Crystal, Space group, Theory, Result
Zr10GaSb6, "P-31m, No. 162", r2SCAN, interband contribution to ε_2 at 0.5 eV 73; interband contribution to ε_2 at 0.75 eV 44; interband contribution to ε_2 at 1 eV 38; interband contribution to ε_2 at 1.25 eV 28; interband contribution to ε_2 at 1.5 eV 24; interband contribution to ε_2 at 2 eV 18
MgCu5Al7, "Imm2, No. 44", r2SCAN, ρλ along the worst axis 16.2 ×10⁻¹⁶ Ω m²